DFT results

crystal & symmetry & method & maximum zone-centre phonon frequency ω$_{max}$ of the modelled cell [cm^-1] & mixing enthalpy with respect to C2/m Li$_5$InO$_4$ and C2/m Na$_5$InO$_4$ [meV/atom] \\
\hline
Na4LiInO4 & C2 & DFT-HSE06 & 539.1 & 33.15 \\